First-principles data

LaSb3O9 (Cmcm) | r²SCAN | pressure shift rate of the highest-frequency vibrational mode 6.0 cm-1/GPa | mode Grüneisen parameter γ(ω_max) 1.03 | minimum mode Grüneisen parameter γ_min (ω ≥ 50 cm-1) -5.4 | bulk modulus 150 GPa